{"compound": "tetragonal Ba2MoO4", "space_group": "I4/mmm, No. 139", "method": "r²SCAN+rVV10", "unit cell volume [Å³]": 217.1, "number of atoms in the cell": 14}
{"compound": "cubic CoMgIn3", "space_group": "Pm-3m, No. 221", "method": "DFT (r2SCAN)", "conventional cell volume (Z = 1) [Å³]": 119.0}